r2SCAN gives Co₄Ni (space group Immm) a N(E) within ~0.4 eV of EF of 0.887 states/eV per atom, a spin polarisation in the vicinity of the Fermi level of -71.22 % and a max. atomic spin moment ms of 1.886 Bohr magnetons.
r2SCAN predicts that Ca₂AgAu₂ (space group Immm) has a first-neighbor distance r(Au–Au) of 2.80 angstrom, a shortest Ag–Au bond length of 2.85 angstrom and a shortest Ca–Au bond length of 3.07 angstrom.
vdW-DF-cx gives O3-LiVO₂ an enthalpy of formation of -2.4 eV atom⁻¹.
r2SCAN+rVV10 with HSE06 band edges gives F on the S site in Cs₃AsS₄ (space group Pnma) (site 4c at 0.21 0.25 0.75) (remark: further charges may be stable) a PL FWHM (300 K, electron capture, initial charge 0) of 0.56 eV.
HSE06 + spin-orbit coupling predicts that electron carriers in RbZn(HSeO₃)₂Cl (space group P2/c) has a maximum power factor per unit relaxation time (PF/τ) at 300 K of 4.1 ×10¹⁰ W/(m K² s), a maximum power factor per unit relaxation time (PF/τ) at 600 K of 8.5 ×10¹⁰ W/(m K² s) and a maximum power factor per unit relaxation time (PF/τ) at 900 K of 13 ×10¹⁰ W/(m K² s).
r2SCAN gives VRh₃Pt₂ (space group Cmmm) a bare intraband plasma frequency ħω_p of 5.02 eV, a lowest unscreened intraband plasma energy over electric-field directions of 3.79 eV, a Q_LSP (−ε′/ε″) at 633 nm of 0.66, a solar absorptance of an opaque sample of 24 %, a daylight transmittance of a 10 nm film of 10 % and a hyperbolic bandwidth of 0.00 eV.
r2SCAN gives In₆Ga₂Bi (space group C2/m) a calculated energy gap including spin-orbit interaction of 0.00 eV.
r2SCAN+rVV10 gives C₄H₁₀N₄O₂ (space group C2/c) an average Bader volume of C of 8.4 Å3, an average Bader volume of H of 5.8 Å3, an average Bader volume of O of 16.0 Å3 and an average Bader volume of N of 10.4 Å3.
r2SCAN gives Hf₃TiAs₂P₂ (space group P3m1) a wavelength of the dip in R(λ) of 400 nm and a reflectivity at the bottom of the spectral dip of 41 %.
DD-r2SCANH predicts that SnC₂N₂Te₂ (space group P1̄) has a calculated direct gap Eg,dir of 2.675 eV.
r2SCAN predicts that Sc₆RhBi₂ (space group P6̄2m) has an interband ε2 at 3 eV of 15 and an interband ε2 at 5 eV of 8.5.
r2SCAN gives CaLaPt₂Zn₄ (space group Amm2) an interband ε2 at 0.5 eV of 76, an interband ε2 at 0.75 eV of 46, an interband ε2 at 1 eV of 35, an interband ε2 at 1.25 eV of 28, an interband ε2 at 1.5 eV of 24 and an interband ε2 at 2 eV of 18.